According to r²SCAN, Pd2AuZn2 [P4/mbm] has a bulk modulus B$_{0}$ of 142 GPa.
At the r²SCAN level, Ni$_{15}$Ge$_{4}$Si [P4/mmm] shows a volume magnetization μ$_{0M}$ of 0.030 T and a spin polarization of the density of states at the Fermi level of -36 %.
At the r²SCAN level, Ba4SrAl6 [P-6m2] shows an optical reflectivity R at 450 nm of 46 %, an optical reflectivity R at 550 nm of 49 %, an optical reflectivity R at 633 nm of 51 % and an optical reflectivity R at 650 nm of 51 %.
At the r2SCAN+rVV10 level, Ba$_{8}$Ag$_{7}$InTe$_{8}$F$_{8}$ [I$\bar{4}$m2] shows a magnetic moment per atom of 0.00 Bohr magnetons per atom.
At the PET-OMat-S (machine-learned potential) level, TaPd [P4/nmm] shows a cell volume per atom of 16.7 A^3/atom.
At the SCAN level, TiIrRhPt [Pmmm] (-1.5% uniaxial strain along [100]) shows a calculated energy band gap of 0.00 eV.
At the r²SCAN level, beta-WB shows a minimum B–B interatomic distance of 1.86 Å and a nearest-neighbour bond length d(W–B) of 2.32 Å.
At the r²SCAN level, Ag2CuAl [P4mm] shows a cell volume per atom of 15.1 A^3/atom.
According to r2SCAN+rVV10, ZrSb [Fm$\bar{3}$m] has a magnetic moment per atom of 0.00 Bohr magnetons per atom.
According to HSE06+BSE, SeO$_{2}$ [Pmc2$_{1}$] (+2% biaxial strain in the (010) plane, other dimensions held) has a binding energy E$_{bind}$ of the lowest momentum-direct exciton of 1.167 eV, an optical gap (lowest bright exciton) of 4.111 eV, a photon energy at which the absorption coefficient reaches 10 μm⁻¹ of 3.957 eV, a R(589 nm) of 12.81 % and an index of refraction at 589 nm of 2.115. Experimentally, unstrained SeO2 (P42/mbc) has a refractive index of 1.76 (at 589 nm).
According to r²SCAN, Ba$_{2}$Ag$_{3}$GaAl$_{4}$ [P$\bar{4}$m2] has an optical reflectivity R at 450 nm of 49 %, an optical reflectivity R at 550 nm of 60 %, an optical reflectivity R at 633 nm of 68 % and an optical reflectivity R at 650 nm of 68 %.
According to r²SCAN, CoRu4Al5 [P4/mmm] has an E$_{form}$ of -0.67 eV/atom.